r2SCAN gives tetragonal Ti2RuO6 (P4_2/mnm, No. 136) a magnetic moment of 0.00 μB per formula unit.

LDA predicts that tetragonal Mn2NiAl3 (P4/mmm, No. 123) (remark: other calculations of this phase find no net moment) has a magnetic moment of 3.90 μB per formula unit.

r2SCAN predicts that tetragonal NaGeBO4 (I-4, No. 82) has a magnetic moment of 0.00 μB per formula unit.

r²SCAN+U predicts that monoclinic CuMoF5 (C2/c, No. 15) has a magnetic moment of 0.00 μB per formula unit.